{"formula": "MnTiF6", "sg": "Fm-3m", "case": "He_i^{×} center, 32-atom cell", "xc": "r²SCAN+rVV10", "net μ_spin per cell [μ_B]": 20, "maximum site-projected spin moment [μ_B]": 4.392}
{"formula": "Sr2GeO4", "sg": "I4/mmm", "case": "V_Sr^{×} center, 35-atom cell", "xc": "DFT (r2SCAN)", "net μ_spin per cell [μ_B]": 2, "maximum site-projected spin moment [μ_B]": 0.189}
{"formula": "BaBiO3", "sg": "R3", "case": "Sn_Bi center (site 2 of 2), 1 in 8", "xc": "DFT (PBEsol)", "net μ_spin per cell [μ_B]": 1, "maximum site-projected spin moment [μ_B]": 0.136}
{"formula": "SrGe2O5", "sg": "P-1", "case": "Al_Ge center (site 1 of 3), 1 in 8", "xc": "DFT (r2SCAN)", "net μ_spin per cell [μ_B]": 1, "maximum site-projected spin moment [μ_B]": 0.292}
{"formula": "BeCdSe2", "sg": "I-42d", "case": "neutral Be vacancy, 32-atom cell", "xc": "DFT (LDA)", "remark": "doubtful", "net μ_spin per cell [μ_B]": 0.062}
{"formula": "LiLa2CuO2S2", "sg": "P-4m2", "case": "V_La^{×} center, 32-atom cell", "xc": "DFT (PBEsol)", "remark": "doubtful", "net μ_spin per cell [μ_B]": 0.103, "maximum site-projected spin moment [μ_B]": 0.008}
{"formula": "Rb2VF4", "sg": "I4/mmm", "case": "v_F^{×} center (next to 1 V), 28-atom cell", "xc": "DFT (PBEsol)", "net μ_spin per cell [μ_B]": 1, "maximum site-projected spin moment [μ_B]": 2.442}
{"formula": "1T-TiS2", "sg": "P-3m1", "case": "Ti-site vanadium, 1 in 9", "xc": "r²SCAN+D3(BJ)-ATM", "net μ_spin per cell [μ_B]": 1.002, "maximum site-projected spin moment [μ_B]": 0.983}